First-principles data

* Nb4SnC2P (P-6m2): r2SCAN meta-GGA lightness in the CIE L*a*b* color space 76, CIELAB a* -3, CIELAB b* 2, chroma C* 4